DFT results

1. RuMgKCl6 (space group P312, no. 149): r2SCAN+rVV10 conduction-band effective mass parallel to the ab plane 24 mₑ
2. magnesium thiochromite (space group P-3m1, no. 164): r2SCAN+rVV10 conduction-band effective mass parallel to the ab plane 1.3 mₑ, c-axis electron effective mass 2.3 mₑ
3. TaIn2Br8 (space group P-1, no. 2): r2SCAN+rVV10 effective mass mn* for electrons 3° away from [011] 0.14 mₑ, electron mass in a direction 3° away from the perpendicular to the b–c plane 2.0 mₑ, effective mass mn* for electrons 8° away from [01−1] 7.2 mₑ
4. Na4Au2AsP (space group Amm2): r²SCAN electron mass parallel to the a-axis 0.078 mₑ, effective mass of electrons along the crystallographic b axis 0.52 mₑ, c-axis electron effective mass 0.71 mₑ
5. UCeNa2Se4 (space group P2/m, no. 10): r2SCAN+rVV10 conduction-band effective mass at 8° from the a axis 0.75 mₑ, effective mass of electrons along the crystallographic b axis 0.78 mₑ, electron effective mass at 8° from the normal to the ab plane 0.87 mₑ
6. C8N4S3 (space group P21/c, no. 14): r2SCAN+rVV10 effective mass of electrons along the crystallographic b axis 3.1 mₑ, electron mass 15° off the c-axis 5.3 mₑ, electron mass in a direction 15° away from the perpendicular to the b–c plane 29 mₑ
7. Ni2ZnK3F9 (space group P-3m1, no. 164): r2SCAN+U conduction-band effective mass parallel to the ab plane 3.4 mₑ, c-axis electron effective mass 7.4 mₑ
8. C4N2S2BrCl (space group Pnma, no. 62): r2SCAN+rVV10 electron mass parallel to the a-axis 2.9 mₑ, effective mass of electrons along the crystallographic b axis 7.2 mₑ, c-axis electron effective mass 47 mₑ
9. GeB3 (space group Imma): r²SCAN effective mass of electrons along the crystallographic b axis 0.34 mₑ, c-axis electron effective mass 0.73 mₑ, electron mass parallel to the a-axis 1.6 mₑ
10. Sm2NiMnO6 (space group P21/c): r2SCAN+U conduction-band effective mass normal to the (001) plane 1.6 mₑ, effective mass of electrons along the crystallographic b axis 1.8 mₑ, electron mass parallel to the a-axis 2.8 mₑ
11. Pb5(AsO4)3Cl (space group P63/m): r²SCAN conduction-band effective mass parallel to the ab plane 0.91 mₑ, c-axis electron effective mass 0.68 mₑ
12. InCsP2Se7 (space group C2, no. 5): r2SCAN+rVV10 effective mass mn* for electrons 4° away from [101] 0.54 mₑ, effective mass mn* for electrons 21° away from [10−1] 1.2 mₑ, effective mass of electrons along the crystallographic b axis 3.5 mₑ
13. FeSrN3 (space group Cmcm, no. 63): r²SCAN electron mass parallel to the a-axis 0.57 mₑ, c-axis electron effective mass 2.0 mₑ, effective mass of electrons along the crystallographic b axis 5.9 mₑ
14. RhSc3S6 (space group R-3, no. 148): r²SCAN conduction-band effective mass parallel to the ab plane 1.0 mₑ, c-axis electron effective mass 1.2 mₑ
15. SnScAgS4 (space group Imma, no. 74): r²SCAN electron mass parallel to the a-axis 0.20 mₑ, c-axis electron effective mass 0.23 mₑ, effective mass of electrons along the crystallographic b axis 0.32 mₑ
16. K3BrF2 (space group Immm): r2SCAN+rVV10 effective mass of electrons along the crystallographic b axis 0.43 mₑ, electron mass parallel to the a-axis 0.49 mₑ, c-axis electron effective mass 0.55 mₑ
17. C14H12Br2S3 (space group P21212): r2SCAN+rVV10 c-axis electron effective mass 3.1 mₑ, electron mass parallel to the a-axis 6.2 mₑ, effective mass of electrons along the crystallographic b axis 13 mₑ
18. wurtzite gallium antimonide: r2SCAN+rVV10 conduction-band effective mass parallel to the ab plane 0.086 mₑ, c-axis electron effective mass 0.97 mₑ; vs experimental value: GaSb (cubic (Td), F-43m): electron mass = 0.042 m_e (single crystal); GaSb (phase not stated): electron mass = 0.042 m_e (weighted average over directions)
19. C8H8Cl3N3O4S2 (space group P-1, no. 2): r2SCAN+rVV10 effective mass mn* for electrons 7° away from [101] 6.0 mₑ, effective electron mass at 7° to the b* axis 36 mₑ
20. Ag2ClF (space group Cmce, no. 64): r²SCAN effective mass of electrons along the crystallographic b axis 0.35 mₑ, c-axis electron effective mass 0.42 mₑ, electron mass parallel to the a-axis 0.55 mₑ
21. La5B4N9 (space group Pbcm, no. 57): r²SCAN effective mass of electrons along the crystallographic b axis 0.96 mₑ, c-axis electron effective mass 1.6 mₑ, electron mass parallel to the a-axis 1.9 mₑ
22. C2H6Cd (space group P21/c, no. 14): r2SCAN+rVV10 electron mass 3° off the c-axis 1.1 mₑ, effective mass of electrons along the crystallographic b axis 1.6 mₑ, electron mass in a direction 3° away from the perpendicular to the b–c plane 6.2 mₑ
23. WTlCsS4 (space group P21/m, no. 11): r2SCAN+rVV10 effective mass of electrons along the crystallographic b axis 1.1 mₑ, electron mass parallel to the a-axis 1.5 mₑ, conduction-band effective mass normal to the (001) plane 4.1 mₑ
24. In2Ba5Sb6 (space group Pbam, no. 55): r2SCAN+rVV10 c-axis electron effective mass 0.20 mₑ, effective mass of electrons along the crystallographic b axis 0.27 mₑ, electron mass parallel to the a-axis 2.0 mₑ
25. SnIn2S5 (space group P1, no. 1): r2SCAN+rVV10 effective mass mn* for electrons 22° away from [1−11] 0.25 mₑ, effective mass mn* for electrons 21° away from [11−1] 0.27 mₑ, effective mass mn* for electrons 19° away from [1−1−1] 0.42 mₑ
26. C12H10Br3N3O2 (space group P-1, no. 2): r2SCAN+rVV10 effective mass mn* for electrons 6° away from [1−1−1] 1.6 mₑ, conduction-band effective mass at 7° from the a axis 14 mₑ, effective mass mn* for electrons 10° away from [01−1] 45 mₑ
27. C6H8BaN6O8 (space group P-1, no. 2): r2SCAN+rVV10 [1−10]-direction electron mass 3.3 mₑ, effective mass mn* for electrons 10° away from [110] 7.7 mₑ
28. Cs3HgMn2Br9 (space group R3m): r2SCAN+U+rVV10 conduction-band effective mass parallel to the ab plane 0.41 mₑ, c-axis electron effective mass 2.3 mₑ
29. IrAlBaO6 (space group P312, no. 149): r²SCAN conduction-band effective mass parallel to the ab plane 3.5 mₑ, c-axis electron effective mass 4.9 mₑ
30. PuBi2K3Te6 (space group C2/m, no. 12): r2SCAN+rVV10 electron mass parallel to the a-axis 17 mₑ, effective mass of electrons along the crystallographic b axis 27 mₑ
31. PdRbCs2F6 (space group I4/mmm, no. 139): r²SCAN conduction-band effective mass parallel to the ab plane 36 mₑ
32. triuranium octoxide (space group Cmmm, no. 65): r2SCAN+U c-axis electron effective mass 13 mₑ